Computed values

r2SCAN+rVV10 gives C16H28N6O16U2 (P-1) a volume of 9.1 Å³/atom.